{"formula": "La3EuPo4", "sg": "Pm-3m", "xc": "DFT-PBEsol", "remark": "doubtful", "cell volume [Å³]": 280.2, "number of formula units Z": 1}
{"formula": "NbV2Rh3", "sg": "P4/mmm", "xc": "DFT-r2SCAN", "cell volume (6 atoms) [Å³]": 85.68}
{"formula": "Cs3PrN2", "sg": "Ibam", "xc": "DFT-r2SCAN", "cell volume (Z = 4) [Å³]": 717.6, "volume per atom [Å³]": 29.90}
{"formula": "ZnSn2CdO4", "sg": "P4mm", "xc": "DFT-PBE", "cell volume [Å³]": 141.9, "number of atoms in the cell": 8}
{"formula": "Cs2CdAsH", "sg": "P21/m", "xc": "DFT-r2SCAN", "cell volume (Z = 2) [Å³]": 348.9}
{"formula": "Sr3BiS4", "sg": "I4/mmm", "xc": "DFT-r2SCAN", "cell volume [Å³]": 436.8, "number of formula units Z": 2}
{"formula": "Na2Sr2PbO5", "sg": "P-1", "xc": "DFT-r2SCAN", "cell volume (20 atoms) [Å³]": 304.8}
{"formula": "NbMoSe2Te2", "sg": "P-6m2", "xc": "PBE+D3(BJ)", "cell volume (6 atoms) [Å³]": 134.3}
{"formula": "Ho5Os2Te2", "sg": "Cmce", "xc": "DFT-r2SCAN", "cell volume (36 atoms) [Å³]": 926.6}
{"formula": "LaY2Mg3Ir2Pd", "sg": "Amm2", "xc": "DFT-r2SCAN", "cell volume (Z = 2) [Å³]": 385.7}
{"formula": "InGa3As2Sb2", "sg": "Amm2", "xc": "AM05", "cell volume [Å³]": 442.8, "number of formula units Z": 2}
{"formula": "LaYMnRh2", "sg": "Pmmm", "xc": "SevenNet-l3i5 (machine-learned potential)", "cell volume (Z = 2) [Å³]": 212.7, "volume per atom [Å³]": 21.27}